Computed values

* cubic caesium calcium chloride: MS2 unit-cell volume (5 atoms) 158.6 Å³
* hcp Mg [P63/mmc]: EAM (force field) unit-cell volume (2 atoms) 45.56 Å³
* Cu9In2Ge [No. 123]: WC unit-cell volume 160.3 Å³, number of atoms in the cell 12
* Al8PAs5Sb2 [No. 160]: PET-OMat-S (machine-learned potential) unit-cell volume (hexagonal axes) 1188 Å³, number of formula units Z 3, volume per atom 24.75 Å³